Computed values

Compound, Space group, Case, Theory, Remark, Result
CeAu2Cd, "Fm-3m, #225", -, r²SCAN+SOC, -, net magnetic moment μ 0.3 μB/atom
Cu2HgSiSe2S2, "C2, #5", -, r²SCAN + SOC, "The undoped crystal's own electrons and holes change the coefficient by 10 μV/K or more up to 10¹⁸ per cm³ at 600 K and up to 10¹⁹ at 900 K, and the second set's often at heavier doping and lower temperature too. Those values, of which some even have their sign reversed, hang on the gap, and on giving electrons and holes the same relaxation time. r2SCAN usually makes a gap too narrow. HSE06 gives these bands a gap of 1.19 eV", undoped conductivity σ divided by scattering time τ at 300 K 0.00029 ×10¹⁸ per Ω m s; undoped conductivity σ divided by scattering time τ at 600 K 0.068 ×10¹⁸ per Ω m s; undoped conductivity σ divided by scattering time τ at 900 K 0.54 ×10¹⁸ per Ω m s
Mg3ZnO4, "Pm-3m, #221", "Al dopant on a Mg site (AlMg), growth conditions giving the lowest defect formation energy", r²SCAN with HSE06 band edges, -, ΔHf (EF = E_VBM + Eg/2) 0.38 eV
Ca2In3GaTe8, Pm, "+3.6% biaxial strain in the (010) plane, other dimensions held", BLYP, -, strain-induced change in total energy 11.34 meV per atom; mean in-plane normal stress in the tension-positive convention 1.205 GPa
Sn2SSeTe2, "Pm, #6", -, r²SCAN+D3(BJ), -, softest optical mode frequency at q = 0 (negative if unstable) 51.98 1/cm
MgInGaO4, "R3m, #160", -, r2SCAN meta-GGA, signs depend on the cell's orientation, electronic EO coefficient r33^el -0.34 pm/V; electronic EO coefficient r51^el 0.36 pm/V; electronic EO coefficient r22^el 0.08 pm/V; electronic EO coefficient r13^el 0.34 pm/V
RuRhTe4, "P2_1/c, #14", -, r2SCAN meta-GGA, -, ΔHf -0.4 eV atom⁻¹
CoHPO4·H2O, "R-3, #148", -, r²SCAN+U, -, basal-plane hole effective mass 21 m₀; effective hole mass along the crystallographic c axis 7.3 m₀
(0 0 1) Y3As2O surface, "P4/nmm, #129", -, r2SCAN meta-GGA, -, electron work function 3.6 eV
B32 lithium aluminide, -, -, r2SCAN meta-GGA, -, atomic volume 16 Å3/atom
(1 0 1) Sc5Ag4Zn surface, "P4/mmm, #123", 9.9 Å thick film, SOGGA, -, electron work function 3.5 eV
Ba4Mg(CN2)4F2, P21/c, "(010) surface, ending in half a plane of N over 2 Ba", r2SCAN meta-GGA, -, Δz of surface N (positive away from the slab center) -0.43 Å
C32H36N2O4S2, "P-1, #2", -, r²SCAN+rVV10, -, energy above the hull (EAH) 149 meV per atom; energy of cohesion 4.87 eV atom⁻¹; theoretical density 1.38 g/cm³
La3Ga3Al2, Cmcm, -, r2SCAN meta-GGA, -, electric field gradient (EFG) Vzz at aluminum nuclei 0.55 ×10²¹ V/m²; EFG asymmetry parameter η at the Al site 0.05; Al quadrupolar coupling constant CQ (absolute value) 1.96 MHz; highest Al NQR frequency 0.587 MHz
Zn2Te3O8, "C2/c, #15", "Li dopant on a Zn site (LiZn), growth conditions giving the lowest defect formation energy", r²SCAN with HSE06 band edges, further charges may be stable, ΔHf (EF = E_VBM + Eg/2) -0.09 eV
Rb7EuFe6O2(PO4)8, P-1, -, r²SCAN+U shifted to the HSE06 gap, -, "direct absorption edge (α = 1 μm⁻¹) 2.90 eV; calculated excess of the optical onset over the energy gap 0.08 eV; direct absorption edge (α = 10 μm⁻¹) 5.19 eV; direct contribution to the absorption coefficient at 589 nm 0.00 per μm; ideal solar cell efficiency η (thickness L = 0.5 μm, direct absorption) 4.2 %"
Ca3In2Sn, Cmmm, -, BEEF-vdW, -, ΔHf -0.5 eV atom⁻¹
Dy2OSeF2, "P6_3/m, #176", -, r2SCAN meta-GGA, -, atomic volume 16 Å3/atom
Ag2CuVTe4, "P-42m, #111", -, r²SCAN+rVV10, -, elastic modulus c11 44.7 GPa; elastic modulus c12 15.0 GPa; elastic modulus c13 16.9 GPa; elastic modulus c33 49.0 GPa; elastic modulus c44 11.5 GPa; elastic modulus c66 7.2 GPa
PtBi/Si(111) interface, -, -, r2SCAN meta-GGA, -, areal energy density of the interface -0.16 J m⁻²
Pt6CuSb, "P4/mmm, #123", -, r2SCAN meta-GGA, -, 5p-projected electron count per Sb site in the occupied bands 3.0; mean energy of the filled antimony 5p states measured from the Fermi level -5.73 eV
LiMnF4, "I4_1md, #109", -, r²SCAN+U, -, atomic volume 11 Å3/atom
Hf4Ru3Zn, P4/mmm, at 6 GPa, r²SCAN+SOC, -, atomic volume 17 Å3/atom
CoB (cobalt monoboride), "Pnma, #62", under biaxial strain of +1.6% in the (001) plane, DFT (PBEsol), -, softest optical mode frequency at q = 0 (negative if unstable) 190.4 1/cm